{"formula": "SrGeOS", "sg": "Pbcm, No. 57", "xc": "r²SCAN", "mean phonon frequency (Sr) [cm-1]": 124, "mean phonon frequency (Ge) [cm-1]": 184, "mean phonon frequency (O) [cm-1]": 377, "mean phonon frequency (S) [cm-1]": 216}
{"formula": "PbICl", "sg": "Pnma, No. 62", "xc": "r2SCAN+rVV10", "mean phonon frequency (Pb) [cm-1]": 47, "mean phonon frequency (I) [cm-1]": 72, "mean phonon frequency (Cl) [cm-1]": 155}
{"formula": "Ag2ScAlTe4", "sg": "I-4", "xc": "r2SCAN+rVV10", "mean phonon frequency (Ag) [cm-1]": 76, "mean phonon frequency (Sc) [cm-1]": 208, "mean phonon frequency (Al) [cm-1]": 276, "mean phonon frequency (Te) [cm-1]": 102}
{"formula": "CaH2P2O7", "sg": "C2/c", "xc": "r²SCAN", "mean phonon frequency (Ca) [cm-1]": 221, "mean phonon frequency (H) [cm-1]": 1594, "mean phonon frequency (P) [cm-1]": 636, "mean phonon frequency (O) [cm-1]": 511}
{"formula": "ordered Mg0.75Hg0.25O", "sg": "Pmn2_1, No. 31", "xc": "r²SCAN", "mean phonon frequency (Mg) [cm-1]": 350, "mean phonon frequency (Hg) [cm-1]": 74, "mean phonon frequency (O) [cm-1]": 424}
{"formula": "Suzuki-type MgLi6Cl8", "sg": "Fm-3m, No. 225", "xc": "r²SCAN", "mean phonon frequency (Li) [cm-1]": 233, "mean phonon frequency (Mg) [cm-1]": 252, "mean phonon frequency (Cl) [cm-1]": 157}
{"formula": "Zn2HfO4", "sg": "C2/m", "xc": "r²SCAN", "mean phonon frequency (Zn) [cm-1]": 188, "mean phonon frequency (Hf) [cm-1]": 152, "mean phonon frequency (O) [cm-1]": 444}
{"formula": "α-Ga5Fe6", "xc": "r²SCAN", "mean phonon frequency (Fe) [cm-1]": 195, "mean phonon frequency (Ga) [cm-1]": 160}
{"formula": "CoGaGe", "sg": "P4/nmm", "xc": "r²SCAN", "mean phonon frequency (Co) [cm-1]": 193, "mean phonon frequency (Ga) [cm-1]": 166, "mean phonon frequency (Ge) [cm-1]": 179}
{"formula": "NbSc6O12", "sg": "R-3, No. 148", "xc": "r²SCAN", "mean phonon frequency [cm-1]": 340, "Debye temperature of the mean phonon frequency [K]": 651, "widest phonon gap [cm-1]": 89, "zero point energy [meV/atom]": 63.1, "isochoric specific heat at 298 K [J/(g K)]": 0.672}
{"formula": "Ca5Zr3F22", "sg": "P21212", "xc": "r²SCAN", "mean phonon frequency (Ca) [cm-1]": 210, "mean phonon frequency (Zr) [cm-1]": 254, "mean phonon frequency (F) [cm-1]": 300}
{"formula": "BaSiS3", "sg": "C2/c, No. 15", "xc": "r2SCAN+rVV10", "mean phonon frequency (Ba) [cm-1]": 80, "mean phonon frequency (Si) [cm-1]": 391, "mean phonon frequency (S) [cm-1]": 230}
{"formula": "cubic Y3KF10", "xc": "r²SCAN", "mean phonon frequency (K) [cm-1]": 99, "mean phonon frequency (Y) [cm-1]": 207, "mean phonon frequency (F) [cm-1]": 281}
{"formula": "Sr2BiAlSe5", "sg": "Cmc21", "xc": "r2SCAN+rVV10", "mean phonon frequency (Sr) [cm-1]": 104, "mean phonon frequency (Bi) [cm-1]": 81, "mean phonon frequency (Al) [cm-1]": 303, "mean phonon frequency (Se) [cm-1]": 129}
{"formula": "FeSr2O3", "sg": "Immm, No. 71", "xc": "r2SCAN+U", "mean phonon frequency (Sr) [cm-1]": 146, "mean phonon frequency (Fe) [cm-1]": 224, "mean phonon frequency (O) [cm-1]": 340}
{"formula": "Fe(H2PO4)2·2H2O", "sg": "P21/c", "xc": "r2SCAN+U+rVV10", "mean phonon frequency (Fe) [cm-1]": 195, "mean phonon frequency (H) [cm-1]": 1643, "mean phonon frequency (P) [cm-1]": 633, "mean phonon frequency (O) [cm-1]": 490}
{"formula": "BaB2F8", "sg": "C2/m, No. 12", "xc": "r²SCAN", "mean phonon frequency (Ba) [cm-1]": 91, "mean phonon frequency (B) [cm-1]": 908, "mean phonon frequency (F) [cm-1]": 349}
{"formula": "MgZnO2", "sg": "P3m1", "xc": "r²SCAN", "mean phonon frequency (Mg) [cm-1]": 360, "mean phonon frequency (Zn) [cm-1]": 185, "mean phonon frequency (O) [cm-1]": 451}
{"formula": "NiPO4", "sg": "Pnma, No. 62", "xc": "r2SCAN+U", "mean phonon frequency (Ni) [cm-1]": 251, "mean phonon frequency (P) [cm-1]": 571, "mean phonon frequency (O) [cm-1]": 497}
{"formula": "Cr2Ba2CsF11", "sg": "I4/mmm, No. 139", "xc": "r2SCAN+U", "mean phonon frequency (Cs) [cm-1]": 56, "mean phonon frequency (Ba) [cm-1]": 97, "mean phonon frequency (Cr) [cm-1]": 347, "mean phonon frequency (F) [cm-1]": 282}
{"formula": "Ni4Ti2HfSb4", "sg": "I-42m, No. 121", "xc": "r²SCAN", "mean phonon frequency (Hf) [cm-1]": 136, "mean phonon frequency (Ti) [cm-1]": 230, "mean phonon frequency (Ni) [cm-1]": 209, "mean phonon frequency (Sb) [cm-1]": 148}
{"formula": "Sr2YBiO6", "sg": "P21/c", "xc": "r²SCAN", "mean phonon frequency (Sr) [cm-1]": 129, "mean phonon frequency (Y) [cm-1]": 201, "mean phonon frequency (Bi) [cm-1]": 166, "mean phonon frequency (O) [cm-1]": 368}
{"formula": "Ba5B4O10F2", "sg": "C2/c, No. 15", "xc": "r²SCAN", "mean phonon frequency (Ba) [cm-1]": 101, "mean phonon frequency (B) [cm-1]": 890, "mean phonon frequency (O) [cm-1]": 452, "mean phonon frequency (F) [cm-1]": 217}
{"formula": "Zn3Rb2O4", "sg": "C2/c, No. 15", "xc": "r²SCAN", "mean phonon frequency (Rb) [cm-1]": 97, "mean phonon frequency (Zn) [cm-1]": 184, "mean phonon frequency (O) [cm-1]": 380}
{"formula": "ZnYAsO", "sg": "P4/nmm, No. 129", "xc": "r²SCAN", "mean phonon frequency (Y) [cm-1]": 168, "mean phonon frequency (Zn) [cm-1]": 136, "mean phonon frequency (As) [cm-1]": 151, "mean phonon frequency (O) [cm-1]": 418}
{"formula": "L10 GaMn", "xc": "r²SCAN", "mean phonon frequency (Mn) [cm-1]": 179, "mean phonon frequency (Ga) [cm-1]": 158}
{"formula": "TcSr2O4", "sg": "I4/mmm, No. 139", "xc": "r²SCAN", "mean phonon frequency (Sr) [cm-1]": 134, "mean phonon frequency (Tc) [cm-1]": 264, "mean phonon frequency (O) [cm-1]": 389}
{"formula": "T2-phase Ta5GeB2", "xc": "r²SCAN", "mean phonon frequency (Ta) [cm-1]": 161, "mean phonon frequency (Ge) [cm-1]": 232, "mean phonon frequency (B) [cm-1]": 515}
{"formula": "ZnIrAsO6", "sg": "P-31c", "xc": "r²SCAN", "mean phonon frequency (Zn) [cm-1]": 139, "mean phonon frequency (Ir) [cm-1]": 200, "mean phonon frequency (As) [cm-1]": 269, "mean phonon frequency (O) [cm-1]": 480}
{"formula": "Ag2SiP2", "sg": "I-42d, No. 122", "xc": "r²SCAN", "mean phonon frequency (Ag) [cm-1]": 78, "mean phonon frequency (Si) [cm-1]": 346, "mean phonon frequency (P) [cm-1]": 298}
{"formula": "alpha2-AlTi3", "xc": "r²SCAN", "mean phonon frequency (Ti) [cm-1]": 213, "mean phonon frequency (Al) [cm-1]": 285}
{"formula": "beta-UCdO4", "xc": "r²SCAN", "mean phonon frequency (Cd) [cm-1]": 129, "mean phonon frequency (U) [cm-1]": 159, "mean phonon frequency (O) [cm-1]": 375}